Calculated properties

Rh6CoCr (space group P4/mmm) was studied in r²SCAN, where its number of electrons in occupied 3d states per Cr atom equals 4.9, its occupied Cr 3d band center relative to the Fermi level equals -2.26 eV, its number of electrons in occupied 3d states per Co atom equals 7.5, its occupied Co 3d band center relative to the Fermi level equals -2.92 eV, its number of electrons in occupied 4d states per Rh atom equals 8.2 and its occupied Rh 4d band center relative to the Fermi level equals -3.01 eV.

Within r2SCAN+SOC, a neutral palladium interstitial in In4Pd3Pt (space group R3) (32-atom cell, μi = μi(pure element)) is found to have a defect formation enthalpy ΔHf of 2.12 eV.

Within r2SCAN, from the optical spectrum, ZnSc8Ti9N18 (space group R-3m) is found to have a conduction-electron plasma energy of 4.49 eV.

Ca4OS3 (space group Pmn21) was studied in PBE0, where its mean atomic volume equals 25.2 Å³/atom.

the KNO3(11-20)/InGaAs2(100) [zincblende (110)] interface was studied in r2SCAN+rVV10, where its work of separation equals 0.45 J/m², its shortest interatomic distance across the interface equals 2.43 Å and its interfacial dipole shift equals -1.24 eV.

In4Ag (space group I41/a) was studied in WC (remark: doubtful: it includes the strain energy of another functional's geometry), where its formation enthalpy equals 0.01 eV per atom.

the Ga0.5625Al0.4375N/Ga0.3125Al0.6875N interface, pseudomorphic on Ga0.3125Al0.6875N(0001) was studied in HSE06 with spin–orbit coupling (remark: this method failed a lab check: barrier for holes), where its VBO (Ga0.5625Al0.4375N relative to Ga0.3125Al0.6875N) equals 0.189 eV.

SrPoO3 (space group P21/c) was studied in r²SCAN, where its energy above the convex hull equals 0.0 meV atom⁻¹, its E_coh equals 4.45 eV per atom, its ρ equals 6.57 g/cm^3 and its formation enthalpy with spin-orbit coupling equals -1.846 eV per atom.